lanthanum silver tin selenide LaAg2SnSe4 [#10]
functional: r2SCAN+rVV10
states at the Fermi level: 0.18 per eV per atom

YPt7 intermetallic [#225]
functional: r2SCAN
states at the Fermi level: 1.08 per eV per atom

Sc4GaGeN [#63]
functional: r2SCAN
states at the Fermi level: 0.11 per eV per atom

ErFe6Ga6 intermetallic [#71]
functional: r2SCAN
states at the Fermi level: 0.39 per eV per atom

Ca2Ir3ZnGa4 intermetallic [#115]
functional: r2SCAN
states at the Fermi level: 0.46 per eV per atom

CaNiAu [Imma]
functional: r2SCAN
states at the Fermi level: 0.39 per eV per atom

KOs2O6 [P-1]
functional: r2SCAN
states at the Fermi level: 0.28 per eV per atom

Y6GeSi2Se3 [#12]
functional: r2SCAN
states at the Fermi level: 0.14 per eV per atom

Nb2MnFe [Fm-3m]
functional: r2SCAN
states at the Fermi level: 0.65 per eV per atom

Ag2GaBi intermetallic [#166]
functional: r2SCAN
states at the Fermi level: 0.35 per eV per atom

Ba6Tc2ON6 [#148]
functional: r2SCAN
states at the Fermi level: 0.39 per eV per atom

Y6CTe3Se2 [C2/m]
functional: r2SCAN+rVV10
states at the Fermi level: 0.40 per eV per atom

lanthanum iridium platinum silicide La2Ir3PtSi4 [#115]
functional: r2SCAN
states at the Fermi level: 0.48 per eV per atom

Mg17Zn11Al [Cm]
functional: r2SCAN
states at the Fermi level: 0.37 per eV per atom

SrAg3Ga3 [R-3m]
functional: r2SCAN
states at the Fermi level: 0.24 per eV per atom

manganese iron boride MnFeB2 [#31]
functional: r2SCAN
states at the Fermi level: 0.42 per eV per atom

Ca2Au6In [P-3m1]
functional: r2SCAN
states at the Fermi level: 0.29 per eV per atom

MnSbTe [P21/c]
functional: r2SCAN+rVV10
states at the Fermi level: 0.25 per eV per atom

Ni2Rh6Pt intermetallic [#12]
functional: r2SCAN
states at the Fermi level: 1.28 per eV per atom

Co2NiPd6 [C2/m]
functional: r2SCAN
states at the Fermi level: 0.75 per eV per atom

RhSnAs [P21/c]
functional: r2SCAN
states at the Fermi level: 0.42 per eV per atom

Sr2MgPt2Al intermetallic [#72]
functional: r2SCAN
states at the Fermi level: 0.50 per eV per atom

LuNiGa4 [Cmcm]
functional: r2SCAN
states at the Fermi level: 0.27 per eV per atom

strontium palladium gold silicide Sr2Pd3AuSi4 [#115]
functional: r2SCAN
states at the Fermi level: 0.50 per eV per atom

TiCoAl intermetallic [#62]
functional: r2SCAN
states at the Fermi level: 0.53 per eV per atom

Sc3Ni2Ag3 intermetallic [#189]
functional: r2SCAN
states at the Fermi level: 0.78 per eV per atom

La3Ni2Rh7 [R-3m]
functional: r2SCAN
states at the Fermi level: 0.79 per eV per atom

YIn5 intermetallic [#65]
functional: r2SCAN
states at the Fermi level: 0.47 per eV per atom

Zr2MoNi intermetallic [#123]
functional: r2SCAN
states at the Fermi level: 0.82 per eV per atom

La2Pt2Si [Immm]
functional: r2SCAN
states at the Fermi level: 0.45 per eV per atom

ZrPd5Au6 intermetallic [#71]
functional: r2SCAN
states at the Fermi level: 0.40 per eV per atom

zirconium vanadium sulfide Zr2VS4 [#12]
functional: r2SCAN
states at the Fermi level: 0.35 per eV per atom